W2Mo(001) surface (Cmcm), 4.5 Å film | LDA (VWN) (remark: doubtful) | D(E) averaged from about 0.2 eV below to about 0.2 eV above E_F: 0.957 states/eV per atom
Hg4SSe2Te (Cmmm), on the lattice of Eu4SSe2Te | DFT-HSE06 | D(E) averaged from about 0.2 eV below to about 0.2 eV above E_F: 0.549 states/eV per atom
OsTlOCl4 (C2/m), +3% biaxial strain in the (100) plane | r2SCAN+rVV10 | D(E) averaged from about 0.2 eV below to about 0.2 eV above E_F: 0.513 states/eV per atom | strain energy per atom: 19.70 meV per atom | direction-averaged in-plane stress σ_ip (positive for tension): 4.536 GPa
Ga5N2PSb2 (R3m), at 7.5 GPa | DFT-r2SCAN | D(E) averaged from about 0.2 eV below to about 0.2 eV above E_F: 0.242 states/eV per atom
Ir4CoAl5 (P4/mmm) | DFT (LDA) | D(E) averaged from about 0.2 eV below to about 0.2 eV above E_F: 0.249 states/eV per atom | largest single-site spin moment (m_max): 0.000 μ_B
TiIrCoAl (F-43m), at 16 GPa | DFT-PBEsol (remark: doubtful: the average over energy may be far from the value at the Fermi level itself, and can even change the other way) | D(E) averaged from about 0.2 eV below to about 0.2 eV above E_F: 0.426 states/eV per atom | spin polarization around the Fermi energy: 51.33 %
MgNi2Al (P4/mmm) | DFT-r2SCAN | D(E) averaged from about 0.2 eV below to about 0.2 eV above E_F: 0.527 states/eV per atom | average Fermi velocity: 5.250 10⁵ m/s | G_VRH: 60.99 GPa | modulus of elasticity (Hill average): 159.0 GPa | second-order elastic constant C11: 259.5 GPa | second-order elastic constant C12: 30.95 GPa
IrCu2Al4 (Cmmm) | vdW-DF3-opt1 | D(E) averaged from about 0.2 eV below to about 0.2 eV above E_F: 0.238 states/eV per atom